{"formula": "Sc2In2GaN5", "sg": "No. 166", "xc": "PET-OMAD-S (machine-learned potential)", "K_0 [GPa]": 191}
{"formula": "cubic Laves phase NpRu2", "xc": "r²SCAN", "K_0 [GPa]": 168}
{"formula": "ScGaAl2S6", "sg": "No. 15", "xc": "r²SCAN", "K_0 [GPa]": 75}
{"formula": "BaZnIn", "sg": "No. 12", "xc": "r²SCAN", "K_0 [GPa]": 23}